Simulation summary

1. YNiCu [Pmma, orthorhombic]: MACE-MPA-0 (machine-learned potential) volume 18.1 Å³/atom
2. CuAu-I ordered In0.5Ga0.5As [P-4m2, tetragonal], S–vacancy defect pair (S_As–v_In), atomically ordered alloy: r2SCAN meta-GGA lowest energy found relative to the nearest pair (charge -2, 4.8 Å apart) 0.45 eV, lowest energy found relative to the nearest pair (charge -2, 4.91 Å apart) 0.48 eV
3. MnAsO4 [Pnma, orthorhombic]: r2SCAN+U electron mass (along b) 0.71 m_e, electron mass (along a) 3.1 m_e, electron mass (along c) 10 m_e
4. MnGe [P2_13, cubic], dilute Ga solute: r2SCAN meta-GGA (remark: it replaces Ge; with a chemical potential of 0.0 eV for the replaced atom) heat of solution from its element -0.25 eV